With GGA-PBEsol, we obtain for Si-site Na in AlB2-type Si2Y (2.78% Na doping) a density of states N(E) averaged over approximately EF ± 0.4 eV of 0.501 states/eV per atom.
Calculations on Br2Cl4K2Th (space group I4/mmm) with r2SCAN+rVV10 yield a magnitude of the Th quadrupole coupling constant of 1213 MHz, a Th NQR frequency ν_NQR (highest line) of 364 MHz, an electric field gradient Vzz at Br of 0.00 ×10²¹ V/m², an electric field gradient Vzz at Cl of 0.69 ×10²¹ V/m², a η of the EFG at Cl of 0.53 and a magnitude of the Cl quadrupole coupling constant of 1.36 MHz.
With r²SCAN, we obtain for IrSSi (space group P21/c) an effective hole mass along a direction tilted 5° from the normal to the b–c plane of 1.1 m₀ and a hole effective mass perpendicular to that direction of 0.32 m₀.
Calculations on Ti(0001) on VB(101) (CrB structure) with r2SCAN+rVV10 (remark: this method failed its lab check) yield a W_sep of 4.87 J/m2, an effective work of adhesion min(W_sep, 2γ_metal) of 4.81 J/m2 and an angle of contact of 0 °.
With DD-r2SCANH with spin-orbit coupling, we obtain for cubic double perovskite Ba2MgO6W a calculated band gap Eg of 5.2 eV.
With r²SCAN, we obtain for the (110) face of C5Ta2Ti4 (space group C2/m) (slab thickness = 8.8 Å) an average nearest-neighbour interatomic distance of 2.050 Å, a separation of the film's two opposite outermost atomic planes of 7.868 Å and a shortest interatomic distance of 1.971 Å.
Calculations on Rb3LiPu2Se6 (space group C2/m) with r2SCAN+rVV10 yield an effective electron mass in the a direction of 4.2 m₀ and a b-axis electron effective mass of 4.9 m₀.
Calculations on B2K3O6Y (space group Pnnm) with r2SCAN + spin-orbit coupling yield a spin splitting of the valence band of 0.00 meV, an α (VB spin splitting) of 0.00 eV Å, a CB spin splitting of 0.00 meV and a spin-splitting coefficient αCB of 0.00 eV Å.
With r2SCAN + spin-orbit coupling, we obtain for Bi4S7Sn (space group P-3m1) (remark: The undoped crystal's own electrons and holes change the coefficient by 10 μV/K or more up to 10¹⁸ per cm³ at 300 K, up to 10²⁰ at 600 K and up to 10²⁰ at 900 K, and the second set's often at heavier doping and lower temperature too. Those values, of which some even have their sign reversed, hang on the gap, and on giving electrons and holes the same relaxation time. r2SCAN usually makes a gap too narrow. HSE06 gives these bands a gap of 0.50 eV) a ni(300 K) of 2.5e+17 cm^-3, a ni(600 K) of 8.7e+18 cm^-3 and a ni(900 K) of 3.3e+19 cm^-3.
With GGA-PBEsol, we obtain for LuNbO6Sr2 (space group C2/m) (remark: without LO-TO splitting) a highest phonon wavenumber at q = 0 (without LO–TO splitting) of 789 cm-1.
With r²SCAN, we obtain for substitutional In on the Si site at the ZrSi(001)/Si(111) interface (0.49×10¹⁴/cm²) (remark: the contact is strongly strained; an idealized interface; this method failed its lab check) a dopant segregation energy (interface minus Si bulk) of -0.95 eV and an interface segregation energy with respect to a bulk-like site in ZrSi of -1.61 eV.
Calculations on Ca3N6Tm2U (space group C2/m) with r²SCAN yield a me* (DOS) of 6.5 m₀, a 300 K effective density of conduction-band states NC of 4.1e+20 cm^-3, a gap to the next-higher conduction band of 0.34 eV, a hole mass of 4.2 m₀, a valence-band density-of-states effective mass of 10 m₀ and a valence-band effective DOS at room temperature of 8.5e+20 cm^-3.